HSE06 gives K2Ac2Hf3O10 (space group I4/mmm) a calculated least direct gap of 5.38 eV, a calculated band gap with spin-orbit coupling of 5.29 eV and a calculated least direct gap with spin-orbit coupling of 5.29 eV.

HSE06 gives Cs2LiEuBr6 (space group Fm-3m) a calculated least direct gap of 1.40 eV.

PBE0 predicts that SiCO<sub>4</sub> (space group I-4, no. 82) has a calculated least direct gap of 10.22 eV, a density of 2.75 g/cm³ and an energy above competing phases of 231 meV/atom.

HSE06 predicts that LaGaSe<sub>2</sub> (space group C2, no. 5) has a calculated least direct gap of 1.62 eV and a calculated band gap with spin-orbit coupling of 0.46 eV.

HSE06 gives RbTlBiF<sub>6</sub> (space group P2<sub>1</sub>/c, no. 14) a calculated least direct gap of 2.39 eV and a calculated band gap with spin-orbit coupling of 2.41 eV.

HSE06 predicts that Ni2In-type SrF2 (space group P63/mmc) has a calculated least direct gap of 8.40 eV.

HSE06 gives K<sub>3</sub>Ce<sub>2</sub>ScSe<sub>6</sub> (space group C2/m, no. 12) a calculated least direct gap of 3.06 eV.

HSE06 gives Sr<sub>3</sub>AgF<sub>7</sub> (space group Cmcm, no. 63) a calculated least direct gap of 4.31 eV and a calculated band gap with spin-orbit coupling of 4.26 eV.